Simulation summary

Calculations on the Ta-W compound Ta3W (Immm) with r²SCAN yield a ħω_ph at 50% of cumulative ρ(77 K) of 15 meV.

Calculations on ordered Hf0.5Zr0.5Al2 (F-43m) with r²SCAN yield a ħω_ph at 50% of cumulative ρ(77 K) of 18 meV.

With r²SCAN, we obtain for C3GaTi4 MAX phase a ħω_ph at 50% of cumulative ρ(77 K) of 12 meV.

Calculations on scandium tin boride (Sc3SnB) (Pm-3m) with PBEsol+SOC yield a ħω_ph at 50% of cumulative ρ(77 K) of 20 meV.

With r²SCAN, we obtain for niobium vanadium carbide (NbV2C) (Cmcm) a ħω_ph at 50% of cumulative ρ(77 K) of 23 meV.

With r²SCAN, we obtain for TaRh2Zn (I4/mmm) a ħω_ph at 50% of cumulative ρ(77 K) of 11 meV.

Calculations on the Nb-Sn compound NbSn2 (Fddd) with r²SCAN yield a ħω_ph at 50% of cumulative ρ(77 K) of 4.3 meV.

Calculations on Heusler Cu2InTm with r²SCAN yield a ħω_ph at 50% of cumulative ρ(77 K) of 9.0 meV.

With PBEsol+SOC, we obtain for Cr3Si-type Mo3Sn a ħω_ph at 50% of cumulative ρ(77 K) of 18 meV.

With PBEsol+SOC, we obtain for HfFe6Ge6-type LuSn6V6 a ħω_ph at 50% of cumulative ρ(77 K) of 4.7 meV.

Calculations on scandium platinum germanide (ScPtGe) (Pnma) with r²SCAN yield a ħω_ph at 50% of cumulative ρ(77 K) of 11 meV.